DFT results

We ran r²SCAN on Y3Cr8Al28 (C2/m) and found that its total magnetization per formula unit is 0.00 Bohr magnetons. We ran r²SCAN on W3Ni12Ge (No. 123) and found that its total magnetization per formula unit is 0.00 Bohr magnetons. We ran r²SCAN on KClO2 (No. 63) and found that its total magnetization per formula unit is 0.00 Bohr magnetons. We ran r²SCAN on melilite-type Ca2BeSi2O7 and found that its total magnetization per formula unit is 0.00 Bohr magnetons. We ran r2SCAN+rVV10 on CsAmTe4 (No. 125) and found that its total magnetization per formula unit is 0.00 Bohr magnetons. We ran PBEsol on LaLu2Pt2 (No. 156) and found that its total magnetization per formula unit is 0.00 Bohr magnetons. When Tl2UBr8 (No. 12) is calculated with r2SCAN+rVV10, the total magnetization per formula unit is 0.00 Bohr magnetons. When CuIrTaO6 (No. 102) is calculated with r²SCAN, the total magnetization per formula unit is 0.00 Bohr magnetons. When Ir5Cd2SiB2 (No. 127) is calculated with r²SCAN, the total magnetization per formula unit is 0.00 Bohr magnetons. We ran OFR2 on FeRhCoSi (F-43m) and found that its total magnetization per formula unit is 5.05 Bohr magnetons. When YCrNi6 (No. 123) is calculated with PBEsol (remark: another spin order may be lower), the total magnetization per formula unit is 1.45 Bohr magnetons. We ran r2SCAN+U on CuCoInO4 (No. 1) (remark: the magnetic order is undecided) and found that its total magnetization per formula unit is 0.6 Bohr magnetons. When Eu2SeS3 (No. 44) is calculated with SOGGA (remark: another spin order may be lower), the total magnetization per formula unit is 12.00 Bohr magnetons. When Ti8O13 (R-3) is calculated with r2SCAN+U, the total magnetization per formula unit is 0.00 Bohr magnetons. When cubic antiperovskite Mn3InN is calculated with r2SCAN+rVV10, the total magnetization per formula unit is 3.47 Bohr magnetons. We ran r²SCAN on Cu6CrO8 (No. 225) and found that its total magnetization per formula unit is 2.00 Bohr magnetons. We ran r²SCAN on KGaH4 (Pnma) and found that its total magnetization per formula unit is 0.00 Bohr magnetons. We ran r²SCAN on Mn2CoZn (No. 216) (remark: another spin order may be lower) and found that its total magnetization per formula unit is 7.31 Bohr magnetons. When Sc2Sn3S7 (No. 12) is calculated with r2SCAN+rVV10, the total magnetization per formula unit is 0.00 Bohr magnetons. When K2Li6CeO6 (R-3) is calculated with r²SCAN, the total magnetization per formula unit is 0.00 Bohr magnetons. When ThBeSi (No. 109) is calculated with r2SCAN+rVV10, the total magnetization per formula unit is 0.00 Bohr magnetons. When K2MnI3Cl3 (Fmm2) is calculated with N12 (remark: another spin order may be lower), the total magnetization per formula unit is 3.01 Bohr magnetons. When TiYSc2O6 (No. 155) is calculated with PBE (remark: another spin order may be lower), the total magnetization per formula unit is 1.0 Bohr magnetons. We ran PBEsol on Sc3CoPt2 (No. 123) (remark: another spin order may be lower) and found that its total magnetization per formula unit is 0.56 Bohr magnetons.